Q: What does r²SCAN+rVV10 give for BaMnS3Sr in Pnma?
A: The per-axis rms displacement of Ba atoms from equilibrium at 298 K is 0.096 Å, the per-axis rms displacement of Sr atoms from equilibrium at 298 K is 0.097 Å, the per-axis rms displacement of Mn atoms from equilibrium at 298 K is 0.095 Å and the per-axis rms displacement of S atoms from equilibrium at 298 K is 0.098 Å.

Q: What does r²SCAN+rVV10 give for TiF4 in C2/c?
A: The per-axis rms displacement of Ti atoms from equilibrium at 298 K is 0.129 Å and the per-axis rms displacement of F atoms from equilibrium at 298 K is 0.152 Å.

Q: What does r²SCAN give for Al2CuIr in Cmme?
A: The per-axis rms displacement of Ir atoms from equilibrium at 298 K is 0.058 Å, the per-axis rms displacement of Cu atoms from equilibrium at 298 K is 0.076 Å and the per-axis rms displacement of Al atoms from equilibrium at 298 K is 0.069 Å.

Q: What does r²SCAN give for BiCu3S4 in Pmn2_1?
A: The per-axis rms displacement of Bi atoms from equilibrium at 298 K is 0.144 Å, the per-axis rms displacement of Cu atoms from equilibrium at 298 K is 0.135 Å and the per-axis rms displacement of S atoms from equilibrium at 298 K is 0.145 Å.